{"compound": "YRuGe", "space_group": "P4/nmm", "method": "DFT-PBE", "cell volume V [Å³]": 120.4, "number of formula units Z": 2}
{"compound": "Ta3CP2", "space_group": "R32", "method": "DFT-r2SCAN", "volume of the conventional unit cell (hexagonal axes, 18 atoms) [Å³]": 260.0}
{"compound": "intermetallic V₃In", "space_group": "#223", "method": "MS-PBEl", "unit cell volume (8 atoms) [Å³]": 121.7}
{"compound": "Mo₃CrB₄ (molybdenum chromium boride)", "space_group": "#44", "method": "DFT-r2SCAN", "unit cell volume (16 atoms) [Å³]": 158.6}
{"compound": "Ta₂VC₃ (tantalum vanadium carbide)", "space_group": "#71", "method": "DFT-r2SCAN", "unit-cell volume [Å³]": 125.9, "number of atoms in the cell": 12}
{"compound": "intermetallic PtCdPb", "space_group": "#74", "method": "DFT-PBE", "conventional cell volume [Å³]": 272.0, "number of atoms in the cell": 12}
{"compound": "intermetallic TiMn₄Cu₂Sn", "space_group": "#38", "method": "r²SCAN+rVV10", "unit cell volume (16 atoms) [Å³]": 237.1}
{"compound": "CsFeP₂O₇", "space_group": "#14", "method": "r²SCAN+U", "volume of the unit cell (44 atoms) [Å³]": 628.3}
{"compound": "Pb2LaNbO6", "space_group": "C2/m", "method": "AM05", "cell volume [Å³]": 310.2, "number of atoms in the cell": 20, "volume per atom [Å³]": 15.51}
{"compound": "Mg₂Ge₂AsP₃", "space_group": "#5", "method": "DFT-PBE", "volume of the conventional unit cell [Å³]": 372.9, "number of formula units Z": 2}
{"compound": "Co₂PdGeSi₂", "space_group": "#123", "method": "DFT-PBEsol", "conventional cell volume [Å³]": 72.61, "number of atoms in the cell": 6}
{"compound": "BiScS₃ (bismuth scandium sulfide)", "space_group": "#161", "method": "DFT-r2SCAN", "conventional cell volume (hexagonal axes, Z = 6) [Å³]": 720.3}
{"compound": "ordered InP₀.₆As₀.₄", "space_group": "#160", "method": "PBEsol+D3", "volume of the conventional unit cell (hexagonal axes) [Å³]": 795.0, "number of atoms in the cell": 30}
{"compound": "MgSiN₂", "space_group": "#166", "method": "CHGNet 0.3.0 (machine-learned potential)", "volume of the unit cell (hexagonal axes) [Å³]": 102.7, "number of formula units Z": 3}
{"compound": "NdYTe₂ (neodymium yttrium telluride)", "space_group": "#160", "method": "r²SCAN+rVV10", "unit cell volume (hexagonal axes) [Å³]": 365.2, "number of formula units Z": 3}
{"compound": "Tl2Mn2TiS6", "space_group": "C2/m", "method": "DFT-r2SCAN", "volume of the conventional unit cell (22 atoms) [Å³]": 490.4}